Crystal & Symmetry & Method & Result \\
\hline
cubic Sc$_{6}$Rh$_{7}$Ga$_{16}$ & Fm-3m, #225 & DFT-r2SCAN & unscreened free-carrier plasma energy ħω_p 1.80 eV; lowest plasmon frequency 16.32 eV; fraction of incident sunlight absorbed by an opaque specimen 43 %; T$_{vis}$ of a 10 nm film 28 %; average interband ε₂ between 800 and 2500 nm 47 \\
VCr2Si6 & C222 & DFT-r2SCAN & elastic constant C$_{44}$ 163 GPa; elastic constant C$_{55}$ 166 GPa; elastic constant C$_{66}$ 178 GPa \\
tetragonal KGaTe$_{2}$ & I-42d, #122 & r²SCAN with the gap of HSE06, with independent particles & highest principal refractive index n$_{max}$ (1550 nm) 2.59 \\
orthorhombic ZnVO$_{3}$ & Cmcm, #63 & BEEF-vdW & net magnetic moment μ 0.20 μ_B/atom \\
Na3PbF7 & Cm & DFT-r2SCAN & E$_{f}$ -2.64 eV per atom \\
orthorhombic Yb$_{3}$Ag$_{2}$HgGe$_{3}$ & Ima2, #46 & DFT-r2SCAN & ΔE vs. Amm2 order 3.958 meV per atom \\
hexagonal SrBi$_{2}$O(BO$_{3}$)$_{2}$ & P6$_{3}$/m, #176 & r²SCAN+rVV10 & electron occupation of the 6s subshell per bismuth atom 1.8; occupied Bi 6s band center relative to the valence band maximum -8.35 eV; electron occupation of the 6p subshell per bismuth atom 1.3; occupied Bi 6p band center relative to the valence band maximum -3.64 eV; electron occupation of the 2p subshell per boron atom 1.0; occupied B 2p band center relative to the valence band maximum -4.58 eV \\
trigonal RbNiRuCl$_{6}$ & P312, #149 & r²SCAN+U+rVV10 shifted to the HSE06 gap & calculated absorption onset energy minus bandgap 0.10 eV; threshold energy for direct absorption of 10 per micrometer 3.78 eV; linear absorption coefficient (direct transitions, 589 nm) 0.00 per μm; limiting efficiency of a 0.5-micrometre-thick solar cell based on the direct absorption spectrum 10.1 % \\